Calculated properties

- Y4Rh4PbSi3 (I4mm): DFT-r2SCAN conventional cell volume (24 atoms) 477.9 Å³
- low quartz (silicon dioxide): MACE-MPA-0 (machine-learned potential) conventional cell volume 120.4 Å³, number of formula units Z 3
- Be3Te2S (Cc): DFT (LDA) conventional cell volume (24 atoms) 447.0 Å³, volume per atom 18.62 Å³
- trigonal Ru2NiCu3 (P-3m1): MACE-MPA-0 (machine-learned potential) conventional cell volume (Z = 1) 75.68 Å³, volume per atom 12.61 Å³
- rhombohedral silver hexafluoroantimonate(V) (R-3): HISS conventional cell volume (hexagonal axes) 474.1 Å³, number of atoms in the cell 24
- B2 CuZr: PET-OMat-S (machine-learned potential) conventional cell volume 34.80 Å³, number of atoms in the cell 2
- orthorhombic Sr2SnZrO6 (Pmm2): MACE-MPA-0 (machine-learned potential) conventional cell volume (Z = 1) 143.5 Å³, volume per atom 14.35 Å³
- tetragonal Li2BiCl5 (I4/m): SevenNet-l3i5 (machine-learned potential) conventional cell volume (16 atoms) 416.9 Å³, volume per atom 26.06 Å³
- monoclinic SrCa3Sn2O8 (Pm): r²SCAN0 conventional cell volume 185.4 Å³, number of formula units Z 1
- Ga4B2N3Sb3 (Cm): DFT-r2SCAN conventional cell volume 407.9 Å³, number of atoms in the cell 24, volume per atom 16.99 Å³
- NbO2 (I41/a): PET-OMat-S (machine-learned potential) conventional cell volume (Z = 16) 589.1 Å³
- RbNaO2 (Pmmn): DFT-PBEsol conventional cell volume 415.0 Å³, number of formula units Z 6
- NaIrH2Cl8 (C2/m): r²SCAN+rVV10 conventional cell volume 529.2 Å³, number of atoms in the cell 24
- Ga2Se3 (C2/m): r²SCAN+D4 conventional cell volume 520.2 Å³, number of formula units Z 4, volume per atom 26.01 Å³
- cubic Cs2AgEuCl6 (Fm-3m): r²SCAN+rVV10 conventional cell volume 1219 Å³, number of atoms in the cell 40, volume per atom 30.48 Å³
- rhombohedral TiMo2N2 (R-3m): DFT-r2SCAN conventional cell volume (hexagonal axes) 166.8 Å³, number of atoms in the cell 15
- BaSrZrO4 (P-31m): DFT-r2SCAN conventional cell volume 233.8 Å³, number of atoms in the cell 14
- trigonal La10MgTi7O30 (P3): DFT-HSE06 conventional cell volume 589.4 Å³, number of atoms in the cell 48
- orthorhombic LiAu5 (Cmmm): DFT-r2SCAN conventional cell volume 201.1 Å³, number of formula units Z 2, volume per atom 16.76 Å³
- tetragonal LiTlTe2 (I-42d): DFT-PBE conventional cell volume 564.5 Å³, number of atoms in the cell 16
- tetragonal AgIn2AsTe2 (I-4m2): BEEF-vdW conventional cell volume 409.0 Å³, number of formula units Z 2
- cubic Ni6SeO8 (Fm-3m): r²SCAN+U conventional cell volume (Z = 4) 598.8 Å³
- C54 titanium digermanide (Fddd): DFT-PBEsol conventional cell volume (Z = 8) 372.0 Å³
- rock-salt TaC (Fm-3m): PET-OMAD-S (machine-learned potential) conventional cell volume 87.53 Å³, number of formula units Z 4
- monoclinic CsBeAs (C2/m): DFT-r2SCAN conventional cell volume 351.3 Å³, number of atoms in the cell 12
- monoclinic SrHfPtAu2 (C2/c): DFT-r2SCAN conventional cell volume (Z = 32) 3600 Å³, volume per atom 22.50 Å³
- MgSiAs2 (Pna21): DFT-HSE06 conventional cell volume 376.5 Å³, number of formula units Z 4
- monoclinic Ba2AgAu6 (P2/m): DFT-r2SCAN conventional cell volume 675.8 Å³, number of atoms in the cell 27
- ScAg4 (I4/m): PET-MAD-S 1.6 (machine-learned potential) conventional cell volume 178.6 Å³, number of formula units Z 2
- hexagonal MgMn6Sn6 (P6/mmm): DFT-r2SCAN conventional cell volume (Z = 1) 250.6 Å³, volume per atom 19.28 Å³
- monoclinic LiTlZnSe2 (C2/m): DFT-HSE06 conventional cell volume (20 atoms) 492.3 Å³
- tetragonal Ni6Zn2CN (P4/mmm): DFT-r2SCAN conventional cell volume 103.6 Å³, number of atoms in the cell 10